Calculated properties

1. Y8SiAs4S3 (space group R-3m): DFT (r2SCAN) R at λ = 450 nm 31 %, R at λ = 550 nm 27 %, R at λ = 633 nm 29 %, R at λ = 650 nm 29 %